Calculated properties

PBEsol run on BeSiP2 [No. 122] finished: calculated bandgap = 1.02 eV
rVV10 run on HRhO2 [No. 31] finished: frequency of the lowest Γ-point optical mode (negative values denote imaginary frequencies) = 152.6 cm^-1
r²SCAN run on Mg3Zn2Ga [P4/mmm] finished: compression modulus = 56 GPa
HSE06 run on NaK4Rb3Br8 [No. 166] finished: calculated energy gap including spin-orbit interaction = 5.29 eV
r2SCAN + spin-orbit coupling run on SnCd2SiAs4 [No. 121], CB electrons (remark: The undoped crystal's own electrons and holes change the coefficient by 10 μV/K or more up to 10¹⁹ per cm³ at 300 K, up to 10¹⁹ at 600 K and up to 10²⁰ at 900 K, and the second set's often at heavier doping and lower temperature too. Those values hang on the gap, and on giving electrons and holes the same relaxation time. r2SCAN usually makes a gap too narrow) finished: thermopower at 300 K for a doping level of 1e+18 cm⁻³ = -72 uV/K, thermopower at 300 K for a doping level of 1e+19 cm⁻³ = -128 uV/K, thermopower at 300 K for a doping level of 1e+20 cm⁻³ = -52 uV/K
HISS+SOC run on TiIrAl [P-62m] finished: volume per atom = 14.8 Å³ per atom
r²SCAN run on Al2Ti5 [No. 12] finished: N(EF) = 0.69 per eV per atom
r²SCAN run on SnCdCu2Se2S2 [No. 5], 300 K finished: percentage ratio of third-order to harmonic forces under classical thermal sampling = 23, percentage contribution of four-phonon processes to the scattering of heat-carrying phonons = 16, percentage of lattice thermal conductivity from wave-like tunnelling = 2
r²SCAN run on MgSrBa4 [No. 123] finished: nearest-neighbour bond length d(Ba–Mg) = 3.75 Å, shortest Ba–Ba bond length = 4.30 Å, shortest Sr–Sr bond length = 4.35 Å
GW (G₀W₀@r2SCAN) run on Zn5S4Te [No. 160], at 3 gigapascals finished: calculated bandgap = 1.50 eV
r²SCAN run on ZrTl2F6 [No. 136] finished: energy above the convex hull = 44 meV per atom, cohesive energy per atom = 4.80 eV atom⁻¹, crystallographic density Dx = 5.29 g cm⁻³, SOC-corrected formation energy = -3.072 eV atom⁻¹
r²SCAN run on Sc8As3Se4 [No. 12] finished: ρ × λ (worst axis) = 28.7 ×10⁻¹⁶ Ω m²
r²SCAN run on Au2Pd4Nb [No. 1] finished: volume per atom = 15.9 Å³ per atom
r2SCAN+U run on VNiF6 [No. 2] finished: elastic constant C24 = -25.2 GPa, elastic constant C25 = -4.3 GPa, elastic constant C26 = -1.1 GPa, elastic constant C34 = -0.9 GPa, elastic constant C35 = -0.4 GPa, elastic constant C36 = -1.1 GPa
HSE06 + spin-orbit coupling run on GeAsTe3 [No. 162] finished: relaxation-time-normalized electrical conductivity of the undoped crystal at 300 K = 8.6e-05 ×10¹⁸ per Ω m s, relaxation-time-normalized electrical conductivity of the undoped crystal at 600 K = 0.037 ×10¹⁸ per Ω m s, relaxation-time-normalized electrical conductivity of the undoped crystal at 900 K = 0.35 ×10¹⁸ per Ω m s
HSE06 run on InP, N-vacancy pair (N_P–v_P) (remark: shallow levels aren't counted) finished: q_max (most positive stable charge) = 3 e, minimum stable charge = -1 e
r²SCAN run on Ru5ZrHf4 [No. 123] (remark: metallic, and in good metals electrons carry most of the heat) finished: Pugh ratio (K/G) = 1.97, compressional wave velocity = 5.18 km s⁻¹, transverse elastic wave velocity vt = 2.85 km s⁻¹, mean sound velocity vm = 3.18 km s⁻¹, ΘD = 369 K, minimum phonon thermal conductivity = 0.92 W/mK
r²SCAN run on BaTi2O5 [C2] finished: piezoelectric d coefficient for hydrostatic loading = 3.9 pC/N, minimum principal strain per unit electric field along the polar axis = -4.5 pC/N, maximum shear piezoelectric coefficient = 10.4 pC/N, maximum thickness-shear electromechanical coupling coefficient k² = 2.3 %
r²SCAN run on Y5SiS5 [No. 12] finished: ⟨q_Bader⟩(Y) = 1.87 e, ⟨q_Bader⟩(Si) = -2.10 e, ⟨q_Bader⟩(S) = -1.45 e
r²SCAN run on Ga2ZnAgMg [No. 63] finished: Ga 4p orbital occupancy per atom = 2.7, occupied Ga 4p band center relative to the Fermi level = -3.74 eV
r2SCAN+rVV10 run on ScOCl [Pmmn], at 300 K finished: median mean free path of heat carriers = 15 nm, median phonon group velocity (heat-carrying modes) = 3.4 km s⁻¹, median lifetime of the phonons responsible for heat conduction = 4.4 ps
r²SCAN run on CrN [Immm] finished: nearest-neighbour bond length d(Cr–N) = 2.07 Å
r2SCAN+rVV10 run on PbS2C2N2 [No. 15] finished: magnitude of the N quadrupole coupling constant = 1.90 MHz, highest N NQR frequency = 1.55 MHz, Vzz(S) = 19.8 ×10²¹ V/m², asymmetry parameter η of the S EFG tensor = 0.27, magnitude of the S quadrupole coupling constant = 33.3 MHz, highest S NQR frequency = 16.8 MHz
r²SCAN run on GaAgGeS4 [No. 82] finished: VB1–VB2 splitting = 0.40 eV